First-principles data

compound, symmetry, theory, remark, result
hexagonal InGaO3, P63/mmc, r2SCAN0, -, unit cell volume 112.4 Å³; number of atoms in the cell 10
Pb4Mg2S3Se3, C2/m, DFT-PBEsol, -, cell volume 587.0 Å³; number of formula units Z 2
HfZrO4, P4/mmm, DFT (r2SCAN), -, unit cell volume (6 atoms) 65.31 Å³
Nb3HfO8, Pmmm, SevenNet-0 (machine-learned potential), -, unit cell volume 149.3 Å³; number of atoms in the cell 12; volume per atom 12.44 Å³
Sr2InGaS5, Cmc21, DFT (r2SCAN), -, conventional cell volume 842.8 Å³; number of atoms in the cell 36; volume per atom 23.41 Å³
CuPtNiGa, F-43m, MACE-MPA-0 (machine-learned potential), -, unit cell volume (16 atoms) 210.7 Å³
K2HgBr3Cl, Cm, DFT (LDA), doubtful: it relaxed to a cell whose proportions differ from the given one's by over 8%, volume of the conventional unit cell 413.2 Å³; number of atoms in the cell 14; volume per atom 29.52 Å³
Zn2SSe, P3m1, LAK, -, cell volume V (4 atoms) 88.10 Å³
Ba2SrAg12, Fmmm, DFT (r2SCAN), -, unit cell volume (Z = 4) 1466 Å³
mercury monochloride, I4/mmm, PBEsol+D3(BJ), -, volume of the unit cell (8 atoms) 201.2 Å³
Hf5ZrS2Se10, P1, HSE06+D3, -, volume of the conventional unit cell (Z = 1) 453.6 Å³
SrYAgSe3, Cmcm, DFT-PBEsol, -, volume of the unit cell 590.9 Å³; number of atoms in the cell 24
LaLu2In3, P4/mmm, hybrid DFT (HSE06), -, unit-cell volume (6 atoms) 162.1 Å³; volume per atom 27.02 Å³
FrBaF3, R3c, optB86b-vdW, -, "unit cell volume (hexagonal axes, Z = 6) 748.8 Å³; volume per atom 24.96 Å³"
CuPt-ordered InGaAs2, R3m, PET-MAD-S 1.6 (machine-learned potential), -, cell volume V (hexagonal axes) 307.9 Å³; number of formula units Z 3
MgZn2N2, P-3m1, PET-OMat-S (machine-learned potential), -, unit cell volume (Z = 1) 56.25 Å³